Calculated properties

BaCaP4O12 [P21/c] by r2SCAN => specific heat capacity at constant volume c$_{V}$ (T = 298 K) 0.585 kJ/(kg K)
LuTeCl [Pmmn] by r2SCAN+rVV10 shifted to the HSE06 gap => real part of the refractive index for E ∥ a at 589 nm 2.58, refractive index along the b axis at 589 nm 2.88, refractive index along the c axis at 589 nm 2.31
Co$_{3}$AgC [Pm-3m] by LDA => average DOS within approximately ±0.2 eV of the Fermi level 1.355 states/eV per atom, spin polarisation in the vicinity of the Fermi level -77.43 %, largest single-site spin moment (m$_{max}$) 0.712 μB
HgWO$_{4}$ [C2/c] by r2SCAN => effective hole mass 19° away from the [101] direction 0.71 m_e, hole effective mass along b 2.4 m_e, m$_{h}$* (23° from c) 2.4 m_e
Rb$_{3}$NiO$_{2}$ [P4$_{2}$/mnm] by HSE06 => size of the largest magnetic moment inside any nickel atomic sphere 0.90 μB
Mg$_{2}$ScSn [P4/mmm] by PET-OMat-S (machine-learned potential) => min. optical phonon freq. at Γ (imag. as negative) 142.1 cm-1
Fe2Co3Pt2Ni [C2], B substituting for Ni, 1 in 4 by PBEsol => average DOS within approximately ±0.4 eV of the Fermi level 0.972 states/eV per atom, spin polarisation in the vicinity of the Fermi level -38.74 %, net spin magnetisation per cell 45.99 μB, largest single-site spin moment (m$_{max}$) 2.805 μB
Ca$_{2}$MgZn$_{3}$Ge$_{4}$ [P-4m2] by r2SCAN => real relative permittivity (n² − k²) at 633 nm 11, Im(ε) at 633 nm 18
TaNbMo$_{2}$ [F-43m] by r2SCAN => interband ε$_{2}$ at 0.5 eV 38, interband ε$_{2}$ at 0.75 eV 41, interband ε$_{2}$ at 1 eV 27, interband ε$_{2}$ at 1.25 eV 24, interband ε$_{2}$ at 1.5 eV 29, interband ε$_{2}$ at 2 eV 27
TaIr4Al5 [P4/mmm] by r2SCAN+rVV10 => average DOS within approximately ±0.2 eV of the Fermi level 0.203 states/eV per atom
Y$_{2}$Mg$_{3}$Ag$_{2}$ [C2/m] by r2SCAN => spectral width of the hyperbolic regime 0.00 eV, average interband ε₂ between 800 and 2500 nm 40
GaMoO$_{4}$F [P4/nmm], mobile holes (h⁺) by r2SCAN with spin–orbit coupling => (S²σ/τ)_max at T = 300 K 7.7 ×10¹⁰ W/(m K² s), (S²σ/τ)_max at T = 600 K 21 ×10¹⁰ W/(m K² s), (S²σ/τ)_max at T = 900 K 29 ×10¹⁰ W/(m K² s)